First-principles data

[r²SCAN] Y2GaS (Cmcm): mean free path above which phonons carry half of the heat at 300 K (Boltzmann transport, r²SCAN) = 44.9 nm, 4ph scattering rate Γ_4ph normalised by the total rate for heat-carrying modes at 300 K (BTE with r2SCAN force constants) = 12.7 %
[r²SCAN] Ba2LuO3Br (P4/nmm): volume = 20.7 Å³/atom